DFT results

Sc2S2Te (space group R3m)
functional: vdW-DF2
unit cell volume (hexagonal axes): 387.7 Å³
number of atoms in the cell: 15

RbSc7Ta2B16O2 (space group R-3m)
functional: r2SCAN+rVV10
unit cell volume (hexagonal axes, Z = 3): 868.6 Å³

1T-germanium disulphide (space group P-3m1)
functional: r2SCAN+rVV10
unit cell volume (3 atoms): 59.46 Å³

CrFe4Co (space group P4/mmm)
functional: r2SCAN
unit cell volume (6 atoms): 69.96 Å³

MgHg2Te3 (space group Cc)
functional: TM
unit cell volume: 819.9 Å³
number of atoms in the cell: 24
volume per atom: 34.16 Å³

BaMg2Sb2 (space group P-3m1)
functional: r2SCAN+rVV10
unit cell volume: 160.7 Å³
number of formula units Z: 1

orthorhombic BaI2 (space group Pnma)
functional: r2SCAN
unit cell volume (Z = 4): 518.8 Å³

PbSrHfTiO6 (space group F-43m)
functional: PBE
unit cell volume: 531.2 Å³
number of atoms in the cell: 40
volume per atom: 13.28 Å³